Q: What does r2SCAN+rVV10 give for Hg4TeSe3 [Pmn2_1, no. 31]?
A: The zz component of the Te electric-field-gradient tensor in its principal axis system is 2.02 ×10²¹ V/m² and the ηQ(Te) is 0.36.

Q: What does r²SCAN give for MnCu4 [I4/m]?
A: The zz component of the Mn electric-field-gradient tensor in its principal axis system is -0.58 ×10²¹ V/m², the ηQ(Mn) is 0.00, the modulus of the manganese nuclear quadrupole coupling e²Qq/h is 4.63 MHz, the frequency of the uppermost Mn NQR line is 1.39 MHz, the zz component of the Cu electric-field-gradient tensor in its principal axis system is -0.73 ×10²¹ V/m² and the ηQ(Cu) is 0.44.